Simulation summary

Hf-Zr-Mo compound HfZrMo4 [F-43m] by PBEsol+DMFT → Sommerfeld parameter γ 7.926 mJ/(mol K²)
tantalum nickel silicide Ta8NiSi3 [P422] by PBEsol+DMFT → Sommerfeld parameter γ 21.49 mJ/(mol K²)
Ni-Pd-In compound NiPd8In5 [Amm2] by PBEsol+DMFT → Sommerfeld parameter γ 18.07 mJ/(mol K²)
lanthanum cobalt gallium silicide LaCoGaSi [Cmcm], in the unit cell of LaPtGaSi by PBEsol+DMFT → Sommerfeld parameter γ 10.188 mJ/(mol K²)